Simulation summary

r2SCAN predicts that PdGaAl4 in I41/amd has a worst-axis ρ_0λ of 18.2 ×10⁻¹⁶ Ω m². r2SCAN gives Pd4LaSr3 in P4/mmm a worst-axis ρ_0λ of 27.7 ×10⁻¹⁶ Ω m². r2SCAN gives sigma-phase PtNb2 a modulus of rigidity (G) of 107 GPa, a tensile modulus of 277 GPa, a Poisson coefficient of 0.30, a ρ of 12.4 g/cm3, a bulk modulus B of 226 GPa and a universal anisotropy index A^U of 0.28. PBEsol+D3(BJ) gives Mg-site Au in MgBaF4 in Cmcm (1 in 4) a net μ_spin per cell of 1 μB and a largest local magnetic moment (spin contribution) of 0.612 μB. r²SCAN+D4 predicts that TiNb2Te6 in C2/m has an exfoliation energy of 18.5 meV Å⁻² and an exfoliation energy E_exf (dispersion term omitted) of 6.04 meV Å⁻². LDA predicts that Ag-site Sb in 3R-InAgO2 (1 in 7) (remark: doubtful: it includes the strain energy of another functional's geometry) has a substitutional energy of 0.19 eV. r2SCAN predicts that Pt2ZnAl in I4/mmm has a B_0 of 205 GPa. r2SCAN predicts that Zr4CuAu in P4/mmm has a formation energy per atom of -0.29 eV/atom. WC predicts that CoRu3Hf4 in Pmmm has a N(E) within ~0.2 eV of E_F of 0.530 states/eV per atom, a degree of spin polarisation around E_F of 24.82 % and a largest local magnetic moment (spin contribution) of 0.611 μB. r²SCAN shifted to the HSE06 gap predicts that OsNpNaO6 in P-31c has a theoretical absorption onset relative to the band gap of 0.21 eV, a direct absorption onset at α = 10 μm⁻¹ of 2.48 eV, a direct absorption coefficient at 589 nm of 1.2 per μm and an ideal solar conversion efficiency of a 0.5 micron thick PV cell without phonon-assisted absorption of 15.9 %. HSE06 with spin–orbit coupling gives In0.9375Al0.0625P/In0.75Al0.25P on InP(001) a barrier height for electrons going from In0.9375Al0.0625P to In0.75Al0.25P of 0.248 eV, a barrier height for holes going from In0.9375Al0.0625P to In0.75Al0.25P of 0.028 eV, a theoretical energy gap of In0.9375Al0.0625P of 1.483 eV and a theoretical energy gap of In0.75Al0.25P of 1.759 eV. r²SCAN+U predicts that InMnCl2F in P4/mmm has a m* of holes parallel to the (001) plane of 0.52 m₀ and a m*_h,∥c of 0.46 m₀.